- CdCS3 (space group R-3c): DFT (PBE) volume of the conventional unit cell (hexagonal axes, Z = 6) 626.6 Å³
- TlAgSe (space group P4/nmm): MS2 volume of the conventional unit cell 148.3 Å³, number of formula units Z 2
- L11 PdPt (space group R-3m): r2SCAN meta-GGA volume of the conventional unit cell (hexagonal axes, 6 atoms) 90.64 Å³, volume per atom 15.11 Å³
- Ge2BiSbTe5 (space group R3m): optB88-vdW volume of the conventional unit cell (hexagonal axes) 904.3 Å³, number of atoms in the cell 27
- Li2TlSbO4 (space group I-42m): MACE-MPA-0 (machine-learned potential) volume of the conventional unit cell (Z = 2) 242.0 Å³
- Cs2WS4 (space group Pnma): HSE06+D3 volume of the conventional unit cell 892.9 Å³, number of formula units Z 4
- Ba3SSe2 (space group P-3m1): DFT (PBEsol) volume of the conventional unit cell (Z = 1) 203.6 Å³
- CoRhCu2Al8 (space group P422): DFT (PBEsol) volume of the conventional unit cell (12 atoms) 173.4 Å³
- Mg2Pb (space group Fm-3m): r2SCAN meta-GGA volume of the conventional unit cell 317.7 Å³, number of formula units Z 4
- Pr2Co2Si2I (space group I4/mmm): r2SCAN meta-GGA volume of the conventional unit cell 310.4 Å³, number of atoms in the cell 14
- CuCdAlSe3 (space group Cm): SG4 volume of the conventional unit cell (12 atoms) 280.4 Å³
- demicheleite-(Cl) (BiSCl): rev-vdW-DF2 volume of the conventional unit cell (Z = 4) 310.2 Å³